First-principles data

We ran HSE06 with spin-orbit coupling where it matters, at 300 K on Tl2Hg3Te4 (C2/c, No. 15) and found that its density-of-states mass of the holes in HSE06 is 0.44 mₑ and its density-of-states mass of the electrons in HSE06 is 0.18 mₑ.